With r2SCAN+rVV10, we obtain for K3Re2NCl10 (space group I4/mmm) an electron band mass of 2.50 mₑ. With r2SCAN, we obtain for Si2BP (space group I-42d, no. 122) an average Bader volume of Si of 8.8 Å3, an average Bader volume of B of 18.2 Å3 and an average Bader volume of P of 25.0 Å3. Calculations on Mn(SO4)2 (space group C2/m) with r2SCAN+U+rVV10 yield a linear pressure coefficient of E_g of 20.2 meV/GPa, a calculated V(dE_g/dV) of -0.33 eV, a calculated hydrostatic deformation potential of the lowest direct gap (dE/d ln V) of -0.76 eV, a normalized volume derivative of the magnetic moment, (V/M)(dM/dV) of 0.10 and a modulus of hydrostatic compression of 16.5 GPa. With LDA, we obtain for a Cd-on-Al substitution (site 2 of 6) in GaAl6NP6 (space group Cm, no. 8) (site fraction 1/18) (remark: doubtful: it includes the strain energy of another functional's geometry) a substitution energy of 2.08 eV. Calculations on an As interstitial in CaAl2Si2-type BaCd2As2 with r2SCAN+rVV10 with HSE06 band edges (remark: further charges may be stable) yield an E_ZPL (hole capture, initial charge 0) of 0.55 eV, a d_FC (hole capture, initial charge state 0) of 0.55 eV, an average phonon energy ⟨ħω⟩ for hole trapping at a defect of charge 0 of 9 meV, a HR factor S, lower limit (h⁺ capture, charge state 0) of 63.0 and a crossing-point barrier for nonradiative multiphonon hole capture by the center in charge state 0 of 0.00 eV. With HSE06, we obtain for Na2SrCaSb2 (space group P-4m2, no. 115) (3/3 SL) an average volume per atom of 35.2 Å³ per atom. Calculations on Ag2InSe3 (space group Cc) with r2SCAN+rVV10 yield a formation energy from the elements of -0.30 eV per atom. With r2SCAN, we obtain for YbBr2 (space group Pnnm, no. 58) (remark: 4f levels left out) a G_VRH of 13.84 GPa, a polycrystalline Young's modulus (Hill) of 35.07 GPa, a Poisson's ratio ν_H in the Hill approximation of 0.267, a longitudinal wave velocity of the polycrystalline aggregate of 2.733 km s⁻¹ and a transverse wave speed c_T in a polycrystalline solid of 1.540 km s⁻¹. Calculations on Mg2NbRh2 (space group Cmmm, no. 65) with r2SCAN yield an average volume per atom of 17.5 Å³ per atom. With r2SCAN+U shifted to the HSE06 gap, we obtain for K2FeAlB2P4O16(OH)2 (space group P1, no. 1) a refractive index at 37° from [001] at a wavelength of 589 nm of 1.62, a refractive index for 589 nm light polarised at an angle of 40° to the b-axis of 1.63 and a principal refractive index at 589 nm (3° from a) of 1.65. Calculations on monoclinic KClO3 (space group P21/m) with BEEF-vdW yield a formation energy from the elements of -0.75 eV per atom. In experiments on KClO3 (P21/m), the formation enthalpy is -93.5 kcal/mol (monoclinic, 298 K). With PBEsol+DMFT, we obtain for HfZrNi4 (space group P-3m1) a maximum long-time d-shell magnetic moment in the paramagnetic phase of 0.069 μ_B, a max. instantaneous d moment of 1.049 μ_B and a quasiparticle mass renormalization of 1.235.